Computed values

DFT (r2SCAN) predicts that Ba5P2OS [Cmc2_1] has a powder SHG coefficient of 17.6 pm/V, a largest nonlinear optical coefficient d with fundamental and second harmonic polarised in the same direction of 29.6 pm/V and a Miller's ratio of 0.098 pm/V.